PET-OMat-S (machine-learned potential) run on LiScCoH5 (P4/nmm) finished: volume of the conventional unit cell (Z = 2) = 132.5 Å³
r²SCAN run on FeAl2SiN4 (Pmn2_1) finished: volume of the conventional unit cell = 167.0 Å³, number of atoms in the cell = 16
r²SCAN+D3(BJ) run on Ta2MoS4Se2 (P3m1) finished: volume of the conventional unit cell = 183.1 Å³, number of formula units Z = 1
HSE06 run on La3Au2 (P4/mbm) finished: volume of the conventional unit cell (Z = 2) = 295.8 Å³
PET-MAD-S 1.6 (machine-learned potential) run on B4N2PAs (Pmm2) finished: volume of the conventional unit cell (8 atoms) = 73.47 Å³, volume per atom = 9.183 Å³
r²SCANh run on HgPbZn3S3Te2 (Cm) finished: volume of the conventional unit cell = 527.7 Å³, number of formula units Z = 2, volume per atom = 26.38 Å³
HSE06+D3 run on Bi4SeSTe4 (Pm) finished: volume of the conventional unit cell = 324.6 Å³, number of formula units Z = 1
GGA-PBEsol run on Ca3YLu2Co6 (Cmmm) finished: volume of the conventional unit cell (Z = 2) = 421.0 Å³
r²SCAN+rVV10 run on K2NaZn4InF12 (Imm2) finished: volume of the conventional unit cell = 518.0 Å³, number of atoms in the cell = 40
r²SCAN run on HfRh2Ga (I4/mmm) finished: volume of the conventional unit cell = 122.6 Å³, number of formula units Z = 2
HSE06 run on gallium arsenate (GaAsO4) (I-4) finished: volume of the conventional unit cell = 201.7 Å³, number of formula units Z = 2
rev-vdW-DF2 run on Sn3S4Se2 (C2/m) finished: volume of the conventional unit cell = 436.6 Å³, number of atoms in the cell = 18
PET-OMat-S (machine-learned potential) run on TiNiGe2Si2 (C2) finished: volume of the conventional unit cell (Z = 2) = 175.3 Å³, volume per atom = 14.61 Å³
r²SCAN+rVV10 run on PbGe2Br6 (P-31m) finished: volume of the conventional unit cell = 284.2 Å³, number of formula units Z = 1
r²SCAN run on Lu4AsTe3 (Cmmm) finished: volume of the conventional unit cell = 423.5 Å³, number of formula units Z = 2
GGA-PBE run on HfSnGe2O8 (Cm) finished: volume of the conventional unit cell (Z = 2) = 301.0 Å³, volume per atom = 12.54 Å³
r²SCAN+U run on ScCrAsO6 (Cc) finished: volume of the conventional unit cell (Z = 4) = 372.2 Å³, volume per atom = 10.34 Å³
GGA-PBEsol run on SnSi3 (P3m1) finished: volume of the conventional unit cell = 93.14 Å³, number of atoms in the cell = 4, volume per atom = 23.29 Å³
r²SCAN+rVV10 run on CoPdTe4 (C2/m) finished: volume of the conventional unit cell = 282.8 Å³, number of formula units Z = 2
GGA-PBEsol run on Co4ZnSi3 (R3) finished: volume of the conventional unit cell (hexagonal axes, 24 atoms) = 261.4 Å³, volume per atom = 10.89 Å³
r²SCAN run on K4Ag2Au2SeS3 (Imm2) finished: volume of the conventional unit cell = 611.9 Å³, number of formula units Z = 2
PET-OMAD-S (machine-learned potential) run on CuSe3 (P4/mmm) finished: volume of the conventional unit cell = 86.71 Å³, number of atoms in the cell = 4
PBE+U run on CuCrO3 (Cc) finished: volume of the conventional unit cell (Z = 8) = 433.2 Å³
r²SCAN run on MgMn5Se6 (P-62m) finished: volume of the conventional unit cell (12 atoms) = 292.7 Å³